Task: estimate the r2SCAN result for LaNi5P2 (lanthanum nickel phosphide) in Immm, No. 71.
Answer: volume of the conventional unit cell (Z = 2) 216.3 Å³